Computed values

Formula  Space group  Theory  Result
C10H6Ag2N10O6  C2/c  r2SCAN+rVV10  per-atom electron population of the occupied N(2p) states 2.8; VBM-referenced center of mass of the occupied N 2p partial DOS -5.87 eV; per-atom electron population of the occupied H(1s) states 0.6; VBM-referenced center of mass of the occupied H 1s partial DOS -6.96 eV
Ru2Rh  C2/m  r²SCAN  per-atom electron population of the occupied Ru(4d) states 7.1; occupied Ru 4d band center relative to the Fermi level -3.29 eV; per-atom electron population of the occupied Rh(4d) states 8.1; occupied Rh 4d band center relative to the Fermi level -3.47 eV
ZrPdGa  Pnma  r²SCAN  per-atom electron population of the occupied Ga(4p) states 2.4; occupied Ga 4p band center relative to the Fermi level -3.02 eV
CsZnRuF6  Imma  r²SCAN  per-atom electron population of the occupied F(2p) states 5.7; VBM-referenced center of mass of the occupied F 2p partial DOS -5.50 eV
TiNbRh2  P4/mmm  r²SCAN  per-atom electron population of the occupied Ti(3d) states 2.8; occupied Ti 3d band center relative to the Fermi level -3.05 eV; per-atom electron population of the occupied Nb(4d) states 4.1; occupied Nb 4d band center relative to the Fermi level -2.30 eV; per-atom electron population of the occupied Rh(4d) states 8.2; occupied Rh 4d band center relative to the Fermi level -3.40 eV
BaSr3Mg8  R3m  r²SCAN  per-atom electron population of the occupied Ba(5p) states 6.0; occupied Ba 5p band center relative to the Fermi level -14.04 eV
La3RuPd2  P4/mmm  r²SCAN  per-atom electron population of the occupied Pd(4d) states 9.3; occupied Pd 4d band center relative to the Fermi level -3.27 eV
Sr4P2O  P21/m  r2SCAN+rVV10  per-atom electron population of the occupied P(3p) states 4.9; VBM-referenced center of mass of the occupied P 3p partial DOS -1.00 eV; per-atom electron population of the occupied O(2p) states 5.3; VBM-referenced center of mass of the occupied O 2p partial DOS -3.03 eV
AgBiPdF6  P42nm  r²SCAN  per-atom electron population of the occupied Pd(4d) states 8.3; VBM-referenced center of mass of the occupied Pd 4d partial DOS -2.13 eV; per-atom electron population of the occupied F(2p) states 5.7; VBM-referenced center of mass of the occupied F 2p partial DOS -4.36 eV
CuInMo2O8  C2/c  r²SCAN  per-atom electron population of the occupied Mo(4d) states 3.4; VBM-referenced center of mass of the occupied Mo 4d partial DOS -6.10 eV; per-atom electron population of the occupied O(2p) states 4.8; VBM-referenced center of mass of the occupied O 2p partial DOS -4.71 eV
Tl5Po2Cl  I4/mcm  r2SCAN+rVV10  per-atom electron population of the occupied Tl(6s) states 1.8; VBM-referenced center of mass of the occupied Tl 6s partial DOS -5.48 eV; per-atom electron population of the occupied Tl(6p) states 1.1; per-atom electron population of the occupied Po(6p) states 4.2; VBM-referenced center of mass of the occupied Po 6p partial DOS -2.14 eV; per-atom electron population of the occupied Cl(3p) states 5.5
Ti3TaNi12  P4/mmm  r²SCAN  per-atom electron population of the occupied Ti(3d) states 2.9; occupied Ti 3d band center relative to the Fermi level -3.47 eV; per-atom electron population of the occupied Ta(5d) states 4.1; occupied Ta 5d band center relative to the Fermi level -4.28 eV; per-atom electron population of the occupied Ni(3d) states 8.8; occupied Ni 3d band center relative to the Fermi level -2.93 eV
Mg5In6Al  Immm  r²SCAN  per-atom electron population of the occupied In(5s) states 1.4; occupied In 5s band center relative to the Fermi level -5.36 eV; per-atom electron population of the occupied In(5p) states 2.6; occupied In 5p band center relative to the Fermi level -3.19 eV; per-atom electron population of the occupied Al(3p) states 2.1; occupied Al 3p band center relative to the Fermi level -3.74 eV
Ni2AlO4  Imma  r2SCAN+U  per-atom electron population of the occupied Ni(3d) states 8.1; occupied Ni 3d band center relative to the Fermi level -3.60 eV; per-atom electron population of the occupied Al(3p) states 0.6; occupied Al 3p band center relative to the Fermi level -5.24 eV; per-atom electron population of the occupied O(2p) states 5.1; occupied O 2p band center relative to the Fermi level -3.98 eV
ScCu4ZnGa2  R-3m  r²SCAN  per-atom electron population of the occupied Ga(4s) states 1.3; occupied Ga 4s band center relative to the Fermi level -7.03 eV; per-atom electron population of the occupied Ga(4p) states 3.0; occupied Ga 4p band center relative to the Fermi level -3.34 eV
RhIr3Ge4  Pm  r²SCAN  per-atom electron population of the occupied Rh(4d) states 8.4; occupied Rh 4d band center relative to the Fermi level -2.66 eV; per-atom electron population of the occupied Ir(5d) states 8.1; occupied Ir 5d band center relative to the Fermi level -2.95 eV; per-atom electron population of the occupied Ge(4s) states 1.4; occupied Ge 4s band center relative to the Fermi level -9.27 eV
TaCoGa2  P4/mmm  r²SCAN  per-atom electron population of the occupied Ga(4p) states 2.3; occupied Ga 4p band center relative to the Fermi level -4.32 eV
sodium hexasulfide  P21/c  r²SCAN  per-atom electron population of the occupied S(3p) states 4.3; VBM-referenced center of mass of the occupied S 3p partial DOS -3.21 eV
CdZn3S4  P-43m  r²SCAN  per-atom electron population of the occupied Cd(4d) states 10; VBM-referenced center of mass of the occupied Cd 4d partial DOS -7.67 eV; per-atom electron population of the occupied Zn(3d) states 10; VBM-referenced center of mass of the occupied Zn 3d partial DOS -6.08 eV; per-atom electron population of the occupied S(3p) states 5.2; VBM-referenced center of mass of the occupied S 3p partial DOS -2.41 eV
Sc5CoAg2  Pbam  r²SCAN  per-atom electron population of the occupied Sc(3d) states 1.9; occupied Sc 3d band center relative to the Fermi level -1.40 eV; per-atom electron population of the occupied Co(3d) states 7.9; occupied Co 3d band center relative to the Fermi level -1.95 eV; per-atom electron population of the occupied Ag(4d) states 9.7; occupied Ag 4d band center relative to the Fermi level -5.41 eV
V3Cr4Mn  P4/mmm  r²SCAN  per-atom electron population of the occupied V(3d) states 3.9; occupied V 3d band center relative to the Fermi level -1.56 eV; per-atom electron population of the occupied Cr(3d) states 5.2; occupied Cr 3d band center relative to the Fermi level -1.84 eV; per-atom electron population of the occupied Mn(3d) states 5.6; occupied Mn 3d band center relative to the Fermi level -3.04 eV
NbCo4In  F-43m  r²SCAN  per-atom electron population of the occupied In(5p) states 2.7; occupied In 5p band center relative to the Fermi level -3.85 eV
CsNbO(P2O7)  P21/c  r²SCAN  per-atom electron population of the occupied Cs(5p) states 6.0; VBM-referenced center of mass of the occupied Cs 5p partial DOS -5.29 eV; per-atom electron population of the occupied Nb(4d) states 2.6; VBM-referenced center of mass of the occupied Nb 4d partial DOS -3.44 eV; per-atom electron population of the occupied P(3p) states 1.1; VBM-referenced center of mass of the occupied P 3p partial DOS -5.14 eV
TaVWMo3  P21/m  r²SCAN  per-atom electron population of the occupied Mo(4d) states 5.2; occupied Mo 4d band center relative to the Fermi level -2.50 eV